First-principles data

MoAl in Fd-3m by DFT-r2SCAN => unit cell volume (16 atoms) 238.3 Å³
Ba2InAlO5 in Imma, no. 74 by DFT-HSE06 => unit cell volume (Z = 4) 549.0 Å³, volume per atom 15.25 Å³
V5WC3 in P3m1 by DFT-r2SCAN => unit cell volume (9 atoms) 99.57 Å³, volume per atom 11.06 Å³
YAlPAs in P3m1, no. 156 by DFT (LDA) => unit cell volume (Z = 2) 207.0 Å³
Mg4In2AsPN8 in Pm by MS-B86bl => unit cell volume 202.1 Å³, number of formula units Z 1
fcc Ir in Fm-3m by DFT-PBEsol => unit cell volume 56.19 Å³, number of atoms in the cell 4
SrCu2O2 in I41/amd, no. 141 by DFT-r2SCAN => unit cell volume 292.0 Å³, number of formula units Z 4
Nb4V3Cr3Si2 in P-6m2, no. 187 by DFT-r2SCAN => unit cell volume (Z = 1) 169.8 Å³, volume per atom 14.15 Å³
Mn2AlGe in I4mm, no. 107 by PET-OMat-S (machine-learned potential) => unit cell volume 109.7 Å³, number of atoms in the cell 8
Nb4Mo8IrRh3 in Cm, no. 8 by DFT-PBEsol => unit cell volume (Z = 2) 496.8 Å³
SnGeSi3 in C2/m, no. 12 by DFT-r2SCAN => unit cell volume 463.2 Å³, number of formula units Z 4
Ba2HfZrO6 in P4/mmm, no. 123 by DFT-PBEsol => unit cell volume 145.3 Å³, number of formula units Z 1